WC-type vanadium mononitride (P$\bar{6}$m2) by DFT (PBEsol) => conventional cell volume 16.71 Å³, number of atoms in the cell 2
Ag$_{2}$LiZn (P4/mmm) by PET-OMat-S (machine-learned potential) => unit cell volume 63.58 Å³, number of formula units Z 1
Ag$_{2}$ZnCl$_{4}$ (I$\bar{4}$2m) by DFT-LDA (remark: doubtful: it relaxed to a cell whose proportions differ from the given one's by over 8%) => volume of the unit cell 328.9 Å³, number of formula units Z 2
ScAgO$_{2}$ (P6$_{3}$/mmc) by PET-MAD-S 1.6 (machine-learned potential) => volume of the unit cell (Z = 2) 110.1 Å³
Pd2MnIn (Pmma) by r2SCAN meta-GGA => unit cell volume 130.6 Å³, number of atoms in the cell 8, volume per atom 16.33 Å³
ZrI$_{2}$Cl$_{2}$ (P2/m) by DFT (PBE) => cell volume 210.9 Å³, number of formula units Z 1
wurtzite GaAs (P63mc) by GFN1-xTB (tight binding) => volume of the conventional unit cell 96.45 Å³, number of atoms in the cell 4
YNiC2 (Amm2) by r2SCAN meta-GGA => unit cell volume (Z = 2) 96.88 Å³